DFT results

In2Si2O7 (C2/m) was studied in r2SCAN meta-GGA, where its band gap's slope at 300 K (by vibrations at a fixed lattice) equals -1.05 meV/K, its band gap's zero point shift (by vibrations at a fixed lattice) equals -643 meV and its band gap's shift at 300 K (by vibrations at a fixed lattice) equals -824 meV.